{"compound": "Zr9VO20", "space_group": "P1", "method": "r²SCAN+U", "mean spins with what they induce (V) [μB]": 1}